First-principles data

Task: estimate the the study of doping limits (r²SCAN+rVV10, against HSE06's band edges) result for BaLuScTe4 (Pnma).
Answer: p-type Fermi-level pinning energy above the valence-band maximum -0.65 eV and n-type Fermi-level limit below E$_{C}$ -0.55 eV